Al6NiCu3 [Amm2] / DFT (r2SCAN) / V/N 13.5 Å3/atom
Fe6Ta7 [R-3m] / r2SCAN+SOC / orbital contribution to the Fe magnetic moment with spins oriented along the c axis 0.036 μB / iron orbital moment m_orb for S ∥ a 0.066 μB
La2Pt6InB [R-3m] / DFT (r2SCAN) / Drude plasma frequency 1.98 eV / root-mean-square Fermi velocity 3.83 ×10⁵ m/s / interconnect figure of merit ρλ 53.1 ×10⁻¹⁶ Ω m² / lowest free-carrier plasma energy 1.85 eV / largest principal plasma frequency 2.04 eV / electrical resistivity times electron mean free path (ρ·λ) for transport along the best axis 50.9 ×10⁻¹⁶ Ω m²
HfNiRu2B [P4/mmm] / DFT (r2SCAN) / interband ε2 at 0.5 eV 14 / interband ε2 at 0.75 eV 13 / interband ε2 at 1 eV 19 / interband ε2 at 1.25 eV 23 / interband ε2 at 1.5 eV 24 / interband ε2 at 2 eV 21
YbNaSe2 [P63/mmc] / DFT (PBEsol) / CBM effective mass 0.48 m0
BeTe(110) deposited on ZnSnP2(110), lattice match 3 / r2SCAN+rVV10 (remark: this method missed its lab check) / VBM of the film relative to the substrate 0.01 eV / CBM of the film relative to the substrate 0.75 eV
PaRb2Cl6 [P-3m1] / r2SCAN+rVV10 / Pa-projected spin moment magnitude from a calculation with spin-orbit coupling 0.85 μB / net spin magnetisation including spin-orbit coupling 0.94 μB per formula unit
PuNaO3 [Pnma] / r2SCAN+U / V/N 13.7 Å3/atom
YbSeO3F [P21/c] / DFT (r2SCAN) / conduction-band effective mass along a 28 m0
Cu2HgSnSe2S2 [C2] / DFT (r2SCAN) / mean force-constant self-term for Cu 57 N/m / mean force-constant self-term for Hg 63 N/m / mean force-constant self-term for Sn 181 N/m / mean force-constant self-term for Se 119 N/m / mean force-constant self-term for S 130 N/m
C21H14N2OS [P-1] / r2SCAN+rVV10 / avg. Bader vol. (C) 10.6 Å3 / avg. Bader vol. (H) 6.6 Å3 / avg. Bader vol. (O) 19.2 Å3 / avg. Bader vol. (N) 12.9 Å3 / avg. Bader vol. (S) 26.0 Å3
Ca6HfO8 [Fm-3m], interstitial O / hybrid DFT (HSE06) / (+/0) charge transition level above the VBM 0.91 eV / (+/0) charge transition level below the CBM 4.93 eV / (0/-) charge transition level above the VBM 3.47 eV / (0/-) charge transition level below the CBM 2.38 eV / (-/2-) charge transition level above the VBM 4.13 eV / (-/2-) charge transition level below the CBM 1.72 eV
MgHfO3 [R-3] / hybrid DFT (HSE06) / theoretical Eg 6.77 eV
NiMnZr4As2 [Pm] / DFT (r2SCAN) / E_f -0.81 eV/atom
Ba2MgB2O6 [R-3m], holes / r2SCAN+SOC / absolute Seebeck coefficient S(T = 300 K) at doping level N = 1e+18 cm⁻³ 573 μV K⁻¹ / absolute Seebeck coefficient S(T = 300 K) at doping level N = 1e+19 cm⁻³ 376 μV K⁻¹ / absolute Seebeck coefficient S(T = 300 K) at doping level N = 1e+20 cm⁻³ 190 μV K⁻¹ / absolute Seebeck coefficient S(T = 300 K) at doping level N = 1e+21 cm⁻³ 57 μV K⁻¹
RhZrSb [F-43m], Se(Sb) center, growth conditions giving the lowest defect formation energy / r2SCAN with HSE06 band edges (remark: further charges may be stable) / energy of formation for net charge +1 with the electron chemical potential at the VBM 0.18 eV / energy of formation for net charge 0 with the electron chemical potential at the VBM 1.68 eV
Nb2Ca2O7 [C2/m], holes / HSE06+SOC / absolute Seebeck coefficient S(T = 900 K) at doping level N = 1e+18 cm⁻³ 882 μV K⁻¹ / absolute Seebeck coefficient S(T = 900 K) at doping level N = 1e+19 cm⁻³ 683 μV K⁻¹ / absolute Seebeck coefficient S(T = 900 K) at doping level N = 1e+20 cm⁻³ 485 μV K⁻¹ / absolute Seebeck coefficient S(T = 900 K) at doping level N = 1e+21 cm⁻³ 289 μV K⁻¹
Zn5CdMgSe7 [R3m] / MACE-MPA-0 (machine-learned potential) / V/N 25.1 Å3/atom
C3H8N2O6Zn [P212121] / r2SCAN+SOC / magnitude of the valence-band spin splitting 1 meV / CB spin splitting 0.00 meV
ZrP2S6 [P42/m], holes / r2SCAN+SOC / (S²σ/τ)_max at T = 300 K 16 ×10¹⁰ W/(m K² s) / (S²σ/τ)_max at T = 600 K 27 ×10¹⁰ W/(m K² s)
PtIrKGe2 [I-4m2] / DFT (r2SCAN) / DOS at the Fermi level (SOC included) 0.23 per eV per atom
TlNa3I4 [Cmmm] / hybrid DFT (HSE06) / theoretical Eg 3.93 eV
Sn4CoLa2 [Amm2] / DFT (r2SCAN) / Fermi-level density of states 0.40 per eV per atom
InPt6Ge [P4/mmm] / DFT (r2SCAN) / interband ε2 at 0.5 eV 10 / interband ε2 at 0.75 eV 19 / interband ε2 at 1 eV 27 / interband ε2 at 1.25 eV 31 / interband ε2 at 1.5 eV 38 / interband ε2 at 2 eV 37